First-principles data

r²SCAN run on Mg3Pt2Ga3 (space group Cmcm) finished: volume = 18 Å³/atom
r2SCAN+rVV10 run on SiO₂(101) [I-42d]/Ba₅Nb₄O₁₅(0001) stack finished: shortest distance across = 2.71 Å
r²SCAN run on Al₃Ru₄B₂ (space group P4/mmm) finished: vibrational free energy (50 K) = 57 meV/atom, vibrational free energy (100 K) = 55 meV/atom, vibrational free energy (200 K) = 46 meV/atom, vibrational free energy (298 K) = 29 meV/atom, vibrational free energy (600 K) = -62 meV/atom, vibrational free energy (1000 K) = -240 meV/atom
r2SCAN+rVV10 run on R-3m Pt3Te4(0001) on I41/amd Sn(101) finished: work of separation = 0.753 J/m², shortest distance across = 3.08 Å, contact potential = 0.608 eV
r2SCAN+rVV10 run on BiHgAs (space group R3m) finished: states at the Fermi level per eV per atom of its element (Hg 5d) = 0.002, states at the Fermi level per eV per atom of its element (Bi 6s) = 0.023, states at the Fermi level per eV per atom of its element (Bi 6p) = 0.15, states at the Fermi level per eV per atom of its element (As 4s) = 0.018, states at the Fermi level per eV per atom of its element (As 4p) = 0.22
r²SCAN run on PtRh₂Mg₃Y₃ (space group P-62m) finished: unscreened plasma energy of free electrons = 3.28 eV, least unscreened plasma energy over polarisations = 2.95 eV, lowest plasmon = 11.83 eV, plasmonic quality −ε1/ε2 at 633 nm = 0.31, sunlight absorbed by an opaque piece = 38 %, daylight through a 10 nm film = 25 %
r2SCAN+rVV10 run on YSr₂TlCl₈ (space group P2/m) finished: energy above hull = 84 meV/atom, cohesive energy = 4.26 eV/atom, density = 3.30 g/cm³, formation energy with spin-orbit coupling = -2.490 eV/atom
r²SCAN run on CdZr₄P₆O₂₄ (space group R-3) finished: isochoric specific heat at 298 K = 0.548 J/(g K)
HSE06+D3 run on MoS2 (space group P63/mmc), neutral S vacancy finished: change of the net moment by a vacancy = 0.00 μB
r²SCAN run on V12O29 (space group C2/m) finished: net moment = 0.0 μB/atom
PET-OMat-S (machine-learned potential) run on cadmium tin arsenide (space group P-4m2), +1.2% biaxial strain in the (001) plane finished: energy relative to the unstrained cell = 1.275 meV/atom, mean in-plane stress, positive in tension = 0.546 GPa
r2SCAN with spin–orbit coupling run on Ba₂TeSe₅ (space group Cm), conduction electrons (remark: The undoped crystal's own electrons and holes change the coefficient by 10 μV/K or more up to 10¹⁸ per cm³ at 600 K and up to 10¹⁹ at 900 K, and the second set's often at heavier doping and lower temperature too. Those values hang on the gap, and on giving electrons and holes the same relaxation time. r2SCAN usually makes a gap too narrow. HSE06 gives these bands a gap of 0.99 eV) finished: Seebeck coefficient at 600 K (doping 1e+18 per cm³) = -506 μV/K, Seebeck coefficient at 600 K (doping 1e+19 per cm³) = -338 μV/K, Seebeck coefficient at 600 K (doping 1e+20 per cm³) = -179 μV/K, Seebeck coefficient at 600 K (doping 1e+21 per cm³) = -93 μV/K
r²SCAN run on AgPd₂W (space group P4/mmm) finished: reflectance (450 nm) = 53 %, reflectance (550 nm) = 54 %, reflectance (633 nm) = 61 %, reflectance (650 nm) = 62 %
r²SCAN run on mullite-type Al₂Ga₂Bi₂O₉ finished: electron mass (along a) = 0.50 m_e, electron mass (along c) = 0.51 m_e, electron mass (along b) = 1.4 m_e
r²SCAN run on Hf4TiC5 (space group I4/m), (001) surface finished: work function = 4.2 eV
r²SCAN run on Zn₂IrSi (space group P6₃/mmc) finished: calculated band gap = 0.0 eV
r²SCAN run on Au₂Mg₅Ca (space group Immm) finished: field gradient Vzz (Ca) = 2.87 ×10²¹ V/m², field gradient's asymmetry (Ca) = 0.15, quadrupole coupling size (Ca) = 2.83 MHz, highest NQR line (Ca) = 0.606 MHz
r²SCAN run on AlZn₁₆Cd₁₅PTe₃₁ (space group Cm), (111) facet finished: surface energy = 0.3 J/m2
SevenNet-0 (machine-learned potential) run on IrCo₂TiSi₅ (space group P3m1), -1% biaxial strain in the (0001) plane finished: energy relative to the unstrained cell = 1.406 meV/atom, mean in-plane stress, positive in tension = -1.523 GPa
r²SCAN run on Cr₂Tl₂AsS₆ (space group C2/m) finished: hole mass (at 3° from the normal to the ab plane) = 0.92 m_e, hole mass (along b) = 1.1 m_e, hole mass (at 3° from a) = 1.4 m_e
TPSS run on Al₂Ga₃N₄Sb (space group R3m) (remark: doubtful) finished: density of states within about 0.2 eV of the Fermi level = 0.133 states/eV per atom
r2SCAN+U run on Fe₁₅O₁₆ (space group P1) finished: hole mass (at 6° from [11−1]) = 23 m_e
r²SCAN run on GaPdRh (space group I4mm), neutral rhodium-on-gallium antisite (Rh_Ga), 27-atom cell finished: density of states within about 0.4 eV of the Fermi level = 0.738 states/eV per atom
GGA-PBEsol run on Bi₂Cd₂RbCs (space group P4mm), on the lattice of CsRbMg2Bi2 finished: elastic constant C33 = 22.88 GPa, elastic constant C44 = 5.99 GPa, Poisson's ratio (Hill average) = 0.279, longitudinal speed of sound in a polycrystal = 2.169 km/s, transverse speed of sound in a polycrystal = 1.201 km/s, elastic Debye temperature = 120.2 K